Computed values

DFT (r2SCAN) gives Ni14IrGa in Amm2 an energy above hull of 38 meV/atom, a cohesive energy of 4.73 eV/atom, a states at Fermi level of 1.14 per eV per atom, an unenhanced Sommerfeld coefficient of 43.0 mJ/(mol K²), a density of 10.22 g/cm³ and a formation energy with spin-orbit coupling of -0.034 eV/atom. r2SCAN, quasi-harmonic to first order, at constant pressure, with the electrons' part, if any predicts that Y2ReC2 in Pnma has a heat capacity at constant pressure at 300 K by r2SCAN of 102.0 J/(mol K). PBEsol+DMFT gives the WMo3C4(100) surface in Pmn21 (4.3-Å-thick slab) an electronic heat capacity coefficient γ of 11.968 mJ/(mol K²). r2SCAN+U predicts that La2Ni2O5 in P42/m has an isochoric heat capacity (50 K) of 26.1 J/(mol K), an isochoric heat capacity (100 K) of 72.9 J/(mol K), an isochoric heat capacity (200 K) of 144.0 J/(mol K), an isochoric heat capacity (298 K) of 179.1 J/(mol K), an isochoric heat capacity (600 K) of 211.5 J/(mol K) and an isochoric heat capacity (1000 K) of 219.6 J/(mol K). DFT (r2SCAN) gives Sr2Zn(OH)6 in P21/c an isochoric heat capacity (50 K) of 45 J/(mol K), an isochoric heat capacity (100 K) of 110 J/(mol K), an isochoric heat capacity (200 K) of 189 J/(mol K), an isochoric heat capacity (298 K) of 232 J/(mol K), an isochoric heat capacity (600 K) of 292 J/(mol K) and an isochoric heat capacity (1000 K) of 318 J/(mol K). DFT (r2SCAN) predicts that La3Cu2Zn in P4/mmm has an energy above hull of 39 meV/atom, a cohesive energy of 3.69 eV/atom, a states at Fermi level of 0.85 per eV per atom, an unenhanced Sommerfeld coefficient of 12.00 mJ/(mol K²) and a density of 6.75 g/cm³. PBEsol+DMFT gives CaRuAsF in P4/nmm an electronic heat capacity coefficient γ of 2.552 mJ/(mol K²). DFT (r2SCAN) predicts that Gd3ScO6 in R-3 has a vibrational entropy (50 K) of 14 J/(mol K), a vibrational entropy (100 K) of 54 J/(mol K), a vibrational entropy (200 K) of 141 J/(mol K), a vibrational entropy (298 K) of 215 J/(mol K), a vibrational entropy (600 K) of 371 J/(mol K) and a vibrational entropy (1000 K) of 494 J/(mol K). PET-MAD, harmonic, on a structure that the potential relaxed and DFT didn't predicts that Hg2ZnO3 in Pc has a ratio of the lowest phonon gap's upper edge to its lower (1 if there is no gap) by a learned potential of 1.11, a zero-point energy by a learned potential of 48.1 meV per atom and a vibrational entropy at 298 K by a learned potential of 186.0 J/(mol K). r2SCAN+rVV10 gives nitric acid monohydrate ((H3O)NO3) in Pna21 an isochoric heat capacity (50 K) of 22.4 J/(mol K), an isochoric heat capacity (100 K) of 46.4 J/(mol K), an isochoric heat capacity (200 K) of 70.4 J/(mol K), an isochoric heat capacity (298 K) of 89.6 J/(mol K), an isochoric heat capacity (600 K) of 132.8 J/(mol K) and an isochoric heat capacity (1000 K) of 162.4 J/(mol K). PBEsol+DMFT at 600 K with a fixed double counting, paramagnetic gives C40 VSi2 in P6422 a paramagnet's gap by DMFT of 0.0 eV, a mass enhancement by DMFT of 1.23, an electronic heat capacity coefficient γ by DMFT, per formula unit of 7.1 mJ/(mol K²), an instantaneous local moment by DMFT of 1.833 μB and a lasting local moment by DMFT of 0.23 μB. When VSi2 (P6422) is measured, the band gap is 0 eV (a metal, no gap) and the Sommerfeld coefficient is 6.06 mJ/(mol K²) (low-temperature specific heat). DFT (r2SCAN) predicts that Ni9SbAs2 in P4/mmm has an energy above hull of 72 meV/atom, a cohesive energy of 4.28 eV/atom, a states at Fermi level of 0.82 per eV per atom, an unenhanced Sommerfeld coefficient of 23.2 mJ/(mol K²), a density of 9.43 g/cm³ and a formation energy with spin-orbit coupling of -0.096 eV/atom. PBEsol+DMFT gives corundum-type vanadium(III) oxide (V2O3) an electronic heat capacity coefficient γ of 78.00 mJ/(mol K²). PBEsol+DMFT gives ZrTaCrC in P-6m2 an electronic heat capacity coefficient γ of 16.680 mJ/(mol K²). PBEsol, harmonic gives CaSm2Ni2 in R-3m (element: Ca) a ratio of the lowest phonon gap's upper edge to its lower (1 if there is no gap) by PBEsol of 1, a zero-point energy by PBEsol of 23.8 meV per atom, a vibrational entropy at 298 K by PBEsol of 204.5 J/(mol K), a mean frequency of Ca's vibrations by PBEsol of 112 cm⁻¹, a mean force constant of Ca by PBEsol of 31 N/m and a root-mean-square displacement of Ca along one axis at 0 K by PBEsol of 0.0638 Å. PBEsol+DMFT predicts that CrCo2 in Cm (at p = 12 GPa) has an electronic heat capacity coefficient γ of 13.788 mJ/(mol K²). DFT (r2SCAN) predicts that Zr3Rh4As4 in Pm has an energy above hull of 89 meV/atom, a cohesive energy of 5.54 eV/atom, a states at Fermi level of 0.64 per eV per atom, an unenhanced Sommerfeld coefficient of 16.5 mJ/(mol K²) and a density of 8.48 g/cm³. PBEsol+DMFT gives NiPdTl12 in I4/mmm an electronic heat capacity coefficient γ of 21.29 mJ/(mol K²). PBEsol+DMFT predicts that the ruthenium monohydride(110) surface (RuH) in Fm-3m (5.6-Å-thick slab) has an electronic heat capacity coefficient γ of 4.440 mJ/(mol K²). DFT (r2SCAN) gives CaY2 in P-3m1 an energy above hull of 74 meV/atom, a cohesive energy of 3.37 eV/atom, a states at Fermi level of 0.60 per eV per atom, an unenhanced Sommerfeld coefficient of 4.26 mJ/(mol K²) and a density of 3.34 g/cm³. r2SCAN+U gives V3O5F in Pmn21 a vibrational entropy (50 K) of 3.6 J/(mol K), a vibrational entropy (100 K) of 23.4 J/(mol K), a vibrational entropy (200 K) of 85.5 J/(mol K), a vibrational entropy (298 K) of 145.8 J/(mol K), a vibrational entropy (600 K) of 279.0 J/(mol K) and a vibrational entropy (1000 K) of 388.8 J/(mol K). DFT (r2SCAN) gives PdAu2Bi in Pmmn an energy above hull of 61 meV/atom, a cohesive energy of 3.40 eV/atom, a states at Fermi level of 0.30 per eV per atom, an unenhanced Sommerfeld coefficient of 2.80 mJ/(mol K²), a density of 14.87 g/cm³ and a formation energy with spin-orbit coupling of -0.040 eV/atom. DFT (PBEsol) predicts that Ru4Al3Ga in Im-3m has a mean linear thermal expansion coefficient at 300 K of 8.328 10⁻⁶/K, a mean Grüneisen parameter at 300 K of 1.933, a heat capacity at constant pressure at 300 K of 186.56 J/(mol K) and an entropy at 298.15 K of 214.64 J/(mol K). DFT (r2SCAN) predicts that SrMgAuGa2 in Imm2 has an energy above hull of 27 meV/atom, a cohesive energy of 3.10 eV/atom, a states at Fermi level of 0.40 per eV per atom, an unenhanced Sommerfeld coefficient of 4.75 mJ/(mol K²), a density of 6.74 g/cm³ and a formation energy with spin-orbit coupling of -0.589 eV/atom.